Calculated properties

According to mBEEF, Ga3AlAs2Sb2 (space group Pmm2) has a unit-cell volume (8 atoms) of 207.0 Å³.
At the DFT (r2SCAN) level, AuCsRb (space group Cmcm, No. 63) shows a unit-cell volume (Z = 4) of 757.7 Å³.
According to DFT (r2SCAN), InAlO2 (space group Pna21) has a unit-cell volume of 231.2 Å³, a number of formula units Z of 4 and a volume per atom of 14.45 Å³.
At the PET-MAD-S 1.6 (machine-learned potential) level, NbAs (space group P63/mmc) shows a unit-cell volume (Z = 2) of 70.88 Å³.